Simulation summary

## Ba$_{2}$AgMg$_{4}$Al$_{3}$ (No. 115)
HSE results
unit cell volume (Z = 1): 276.6 Å³